- MgO, gallium-titanium pair (Ga$_\text{Mg}$–Ti$_\text{Mg}$): HSE06 (+3/+2) level relative to the valence band maximum 2.62 eV, (+3/+2) level's depth below the conduction band minimum 3.92 eV, (+2/+1) level relative to the valence band maximum 4.55 eV, (+2/+1) level's depth below the conduction band minimum 2.00 eV, (+1/-1) level relative to the valence band maximum 5.56 eV, (+1/-1) level's depth below the conduction band minimum 0.98 eV
- LaSi$_{2}$P$_{6}$ (space group Cmc2$_{1}$, #36), germanium at the phosphorus position (Ge$_\text{P}$), Wyckoff site 4a, x = 0, y = 0.08, z = 0.72: r2SCAN with HSE06 band edges (0/-1) level relative to the valence band maximum 0.14 eV, (0/-1) level's depth below the conduction band minimum 1.32 eV
- 4H-AlN, phosphorus at the nitrogen position (P$_\text{N}$), Wyckoff site 2a, x = 0, y = 0, z = 0.31: HSE06 (remark: further charges may be stable) (+3/+1) level relative to the valence band maximum 0.28 eV, (+3/+1) level's depth below the conduction band minimum 5.03 eV, (+1/0) level relative to the valence band maximum 0.95 eV, (+1/0) level's depth below the conduction band minimum 4.36 eV
- LaNbO4 (space group I41/a), interstitial La: HSE06 (-2/-3) level relative to the valence band maximum 5.54 eV, (-2/-3) level's depth below the conduction band minimum 0.24 eV
- filled skutterudite CeFe4P12 (space group Im-3), Si on P's site: r2SCAN with HSE06 band edges (0/-1) level relative to the valence band maximum 0.01 eV, (0/-1) level's depth below the conduction band minimum 1.15 eV
- CaSnF6 (space group R-3), Sb on Sn's site: r2SCAN with HSE06 band edges (+1/0) level relative to the valence band maximum 5.63 eV, (+1/0) level's depth below the conduction band minimum 2.52 eV, (0/-1) level relative to the valence band maximum 6.03 eV, (0/-1) level's depth below the conduction band minimum 2.12 eV
- ScBaRbSi$_{3}$O$_{9}$ (space group P2$_{1}$/c, #14), rubidium vacancy (V$_\text{Rb}$): r2SCAN with HSE06 band edges (remark: further charges may be stable) (0/-1) level relative to the valence band maximum 1.55 eV, (0/-1) level's depth below the conduction band minimum 4.95 eV
- Nb$_{2}$Mg$_{4}$O$_{9}$ (space group P$\bar{3}$c1, #165), oxygen self-interstitial (O$_\text{i}$): r2SCAN with HSE06 band edges (+3/+2) level relative to the valence band maximum 0.35 eV, (+3/+2) level's depth below the conduction band minimum 4.92 eV, (+2/+1) level relative to the valence band maximum 0.45 eV, (+2/+1) level's depth below the conduction band minimum 4.82 eV, (+1/0) level relative to the valence band maximum 1.17 eV, (+1/0) level's depth below the conduction band minimum 4.10 eV
- Sc$_{2}$Se$_{3}$ (space group Fddd, #70), scandium self-interstitial (Sc$_\text{i}$): r2SCAN with HSE06 band edges (remark: further charges may be stable) (+3/+2) level relative to the valence band maximum 1.32 eV, (+3/+2) level's depth below the conduction band minimum 0.14 eV, (+2/+1) level relative to the valence band maximum 1.40 eV, (+2/+1) level's depth below the conduction band minimum 0.06 eV, (+1/0) level relative to the valence band maximum 1.44 eV, (+1/0) level's depth below the conduction band minimum 0.02 eV
- Pt$_{3}$Ca$_{2}$O$_{8}$ (space group R$\bar{3}$m, #166), chlorine at the oxygen position (Cl$_\text{O}$), Wyckoff position 6c at (0, 0, 0.1): DD-RSH-CAM (+1/0) level relative to the valence band maximum 1.89 eV, (+1/0) level's depth below the conduction band minimum 2.28 eV
- Al$_{2}$K$_{3}$As$_{3}$ (space group P2$_{1}$/m, #11), arsenic vacancy (V$_\text{As}$), Wyckoff position 2e at (0.67, 0.25, 0.26): HSE06 (remark: further charges may be stable) (+2/+1) level relative to the valence band maximum 0.04 eV, (+2/+1) level's depth below the conduction band minimum 2.05 eV, (+1/-1) level relative to the valence band maximum 1.65 eV, (+1/-1) level's depth below the conduction band minimum 0.44 eV
- BeCd$_{2}$O$_{3}$ (space group Cmc2$_{1}$, #36), lithium at the beryllium position (Li$_\text{Be}$): r2SCAN with HSE06 band edges (0/-1) level relative to the valence band maximum 0.70 eV, (0/-1) level's depth below the conduction band minimum 1.44 eV